| Compound | Symmetry | Functional | Result |
|---|---|---|---|
| AlBP₂ | R3m | DFT (PBE) | unit cell volume (hexagonal axes) 386.8 Å³; number of formula units Z 6; volume per atom 16.12 Å³ |
| AuAgSn | Imm2 | DFT (PBEsol) | unit cell volume 125.1 Å³; number of formula units Z 2 |
| VCo | Pm3̄m | optB86b-vdW | unit cell volume 23.66 Å³; number of formula units Z 1; volume per atom 11.83 Å³ |
| K₃O(NO₂) | I4cm | DFT (r2SCAN) | unit cell volume 531.2 Å³; number of formula units Z 4 |
| Y₅Sb₃ | P6₃/mcm | DFT (PBEsol) | unit cell volume 423.4 Å³; number of formula units Z 2 |
| Ca₆HfO₈ | Fmmm | hybrid DFT (HSE06) | unit cell volume (Z = 4) 847.2 Å³ |
| ordered ZnS₀.₄Se₀.₂Te₀.₄ | R3m | DFT-LDA | unit cell volume (hexagonal axes, 30 atoms) 671.3 Å³ |
| ordered Mg₀.₅Zn₀.₅S₀.₇₅Te₀.₂₅ | Amm2 | hybrid DFT (HSE06) | unit cell volume (16 atoms) 377.6 Å³ |
| WReSeTe₃ | Pm | optB88-vdW | unit cell volume 308.9 Å³; number of formula units Z 2; volume per atom 25.74 Å³ |
| Hf(CN₂)₂ | C2/c | r²SCAN+rVV10 | unit cell volume 426.7 Å³; number of formula units Z 4 |
| Ba₆Ag₅ | Immm | DFT (r2SCAN) | unit cell volume (22 atoms) 814.0 Å³ |
| NaNCO | R3m | DFT (PBEsol) | unit cell volume (hexagonal axes, Z = 3) 171.3 Å³ |
| VO | Cmcm | r²SCAN+U+rVV10 | unit cell volume (8 atoms) 79.04 Å³ |
| Sr₃Ca₅As₄ | C2 | DFT (r2SCAN) | unit cell volume 706.5 Å³; number of formula units Z 2 |
| MgScCu₂ | Fm3̄m | DFT (PBEsol) | unit cell volume (Z = 4) 250.8 Å³; volume per atom 15.68 Å³ |
| ZrSeCl | Pmmn | r²SCAN+rVV10 | unit cell volume 143.9 Å³; number of formula units Z 2 |
| LaThGe₂ | Cmcm | DFT (r2SCAN) | unit cell volume 450.4 Å³; number of formula units Z 4 |
| Ba4Sn11Ge | Imm2 | MACE-MPA-0 (machine-learned potential) | unit cell volume 1021 Å³; number of formula units Z 2 |
| In₅Ga₂Bi₅ | C2/m | r²SCAN+rVV10 | unit cell volume (Z = 2) 684.2 Å³ |
| TaMo₃N₄ | P6̄m2 | DFT (PBEsol) | unit cell volume (Z = 1) 80.14 Å³ |
| Pd3Ag | Cmmm | CHGNet 0.3.0 (machine-learned potential) | unit cell volume (8 atoms) 127.7 Å³ |
| Cs₂TlBiF₆ | Fm3̄m | DFT-LDA | unit cell volume (40 atoms) 863.0 Å³ |
| ordered LiGaS₁.₅Se₀.₅ | R3m | BEEF-vdW | unit cell volume (hexagonal axes) 514.6 Å³; number of atoms in the cell 24 |
| Gd2Sn2O7 | Fd-3m | rigid-ion Morse (force field) | unit cell volume 1182 Å³; number of atoms in the cell 88 |